* In4AsBi3 [P-43m, cubic]: PET-OMat-S (machine-learned potential) softest optical mode frequency at q = 0 (negative if unstable) 20.33 cm⁻¹
* IrAlS [Pmn21]: MACE-MPA-0 (machine-learned potential) softest optical mode frequency at q = 0 (negative if unstable) 69.12 cm⁻¹